DFT results

Within DFT-PBEsol, KNaBaSn [F-43m] is found to have a cell volume (Z = 4) of 550.6 Å³ and a volume per atom of 34.41 Å³.